Calculated properties

Q: What does r²SCAN+U give for Rb2Cu(CO3)2 in C2/m?
A: The Cu NQCC (absolute value) is 39.3 MHz, the highest pure quadrupole resonance frequency of copper is 19.6 MHz, the principal EFG component Vzz at the C site is 2.99 ×10²¹ V/m² and the η of the EFG at C is 0.39.

Task: estimate the r²SCAN+U result for LiVHP3O10 in No. 13.
Answer: V NQCC (absolute value) 9.11 MHz, highest pure quadrupole resonance frequency of vanadium 1.95 MHz, principal EFG component Vzz at the H site 0.43 ×10²¹ V/m², η of the EFG at H 0.78, H NQCC (absolute value) 0.029 MHz and highest pure quadrupole resonance frequency of hydrogen 0.028 MHz

Task: estimate the r²SCAN+rVV10 result for CsNaSnI6 in No. 149.
Answer: I NQCC (absolute value) 1001 MHz and highest pure quadrupole resonance frequency of iodine 299 MHz

Q: What does r2SCAN meta-GGA give for MnCr2Se3S in No. 8?
A: The S NQCC (absolute value) is 2.53 MHz and the highest pure quadrupole resonance frequency of sulfur is 1.40 MHz.

Task: estimate the r2SCAN meta-GGA result for Ta3SbS8 in No. 186.
Answer: Sb NQCC (absolute value) 42.0 MHz and highest pure quadrupole resonance frequency of antimony 12.6 MHz

Q: What does r2SCAN meta-GGA give for SrLaAgSi3 in No. 69?
A: The La NQCC (absolute value) is 6.93 MHz, the highest pure quadrupole resonance frequency of lanthanum is 1.45 MHz, the principal EFG component Vzz at the Ag site is 9.24 ×10²¹ V/m² and the η of the EFG at Ag is 0.27.

Task: estimate the r2SCAN meta-GGA result for Ti2MnFe3 in No. 194.
Answer: Mn NQCC (absolute value) 39.3 MHz, highest pure quadrupole resonance frequency of manganese 11.8 MHz, principal EFG component Vzz at the Fe site -5.92 ×10²¹ V/m² and η of the EFG at Fe 0.23

Task: estimate the r2SCAN meta-GGA result for CrCoGe in Pnma.
Answer: Co NQCC (absolute value) 19.6 MHz, highest pure quadrupole resonance frequency of cobalt 4.18 MHz, principal EFG component Vzz at the Ge site 5.49 ×10²¹ V/m², η of the EFG at Ge 0.20, Ge NQCC (absolute value) 26.0 MHz and highest pure quadrupole resonance frequency of germanium 4.32 MHz

Task: estimate the r2SCAN meta-GGA result for Hf6O in No. 162.
Answer: O NQCC (absolute value) 0.145 MHz and highest pure quadrupole resonance frequency of oxygen 0.044 MHz

Q: What does r²SCAN+U give for Ca2MgNpO6 in No. 14?
A: The Mg NQCC (absolute value) is 1.33 MHz and the highest pure quadrupole resonance frequency of magnesium is 0.387 MHz.

Q: What does r2SCAN meta-GGA give for Sc2TiNi3 in No. 71?
A: The Ti NQCC (absolute value) is 14.0 MHz and the highest pure quadrupole resonance frequency of titanium is 2.92 MHz.

Task: estimate the r²SCAN+U+rVV10 result for RbV3Cl12 in No. 147.
Answer: V NQCC (absolute value) 4.73 MHz and highest pure quadrupole resonance frequency of vanadium 0.982 MHz

Q: What does r2SCAN meta-GGA give for HfCrZn11 in No. 12?
A: The Cr NQCC (absolute value) is 4.02 MHz and the highest pure quadrupole resonance frequency of chromium is 2.15 MHz.

Task: estimate the r2SCAN meta-GGA result for CuScTiS4 in No. 74.
Answer: Sc NQCC (absolute value) 5.04 MHz, highest pure quadrupole resonance frequency of scandium 1.07 MHz, principal EFG component Vzz at the Ti site -1.90 ×10²¹ V/m², η of the EFG at Ti 0.69, Ti NQCC (absolute value) 11.3 MHz and highest pure quadrupole resonance frequency of titanium 2.31 MHz

Q: What does r2SCAN meta-GGA give for Pd6ZnAl in No. 65?
A: The Al NQCC (absolute value) is 7.72 MHz and the highest pure quadrupole resonance frequency of aluminum is 2.29 MHz.

Q: What does r2SCAN meta-GGA give for LiBi2RuO6 in No. 14?
A: The Bi NQCC (absolute value) is 93.5 MHz, the highest pure quadrupole resonance frequency of bismuth is 15.1 MHz, the principal EFG component Vzz at the Ru site is -3.17 ×10²¹ V/m², the η of the EFG at Ru is 0.57, the Ru NQCC (absolute value) is 35.3 MHz and the highest pure quadrupole resonance frequency of ruthenium is 10.0 MHz.

Q: What does r2SCAN meta-GGA give for Ni2Pt2GeSi in No. 99?
A: The Ge NQCC (absolute value) is 21.3 MHz, the highest pure quadrupole resonance frequency of germanium is 3.55 MHz, the principal EFG component Vzz at the Si site is -2.29 ×10²¹ V/m² and the η of the EFG at Si is 0.00.

Task: estimate the r2SCAN meta-GGA result for CuInTi4Se8 in R3m.
Answer: In NQCC (absolute value) 75.1 MHz and highest pure quadrupole resonance frequency of indium 12.5 MHz

Task: estimate the r2SCAN meta-GGA result for Mg3Ni2Pd in P4/mmm.
Answer: Pd NQCC (absolute value) 8.66 MHz and highest pure quadrupole resonance frequency of palladium 2.60 MHz

Task: estimate the r2SCAN meta-GGA result for BaNi4As2 in No. 166.
Answer: As NQCC (absolute value) 53.1 MHz and highest pure quadrupole resonance frequency of arsenic 26.6 MHz

Q: What does r2SCAN meta-GGA give for Ni2CoSe4 in No. 2?
A: The Co NQCC (absolute value) is 11.9 MHz and the highest pure quadrupole resonance frequency of cobalt is 2.33 MHz.

Q: What does r²SCAN+rVV10 give for C6H8BKN4 in No. 36?
A: The B NQCC (absolute value) is 1.38 MHz and the highest pure quadrupole resonance frequency of boron is 0.736 MHz.

Q: What does r²SCAN+rVV10 give for C7H15BF3N3O3S in No. 2?
A: The S NQCC (absolute value) is 4.86 MHz and the highest pure quadrupole resonance frequency of sulfur is 2.45 MHz.

Task: estimate the r2SCAN meta-GGA result for ZnNi(CN)4 in No. 132.
Answer: Ni NQCC (absolute value) 19.9 MHz, highest pure quadrupole resonance frequency of nickel 9.95 MHz, principal EFG component Vzz at the C site -5.69 ×10²¹ V/m², η of the EFG at C 0.08, principal EFG component Vzz at the N site -4.50 ×10²¹ V/m² and η of the EFG at N 0.34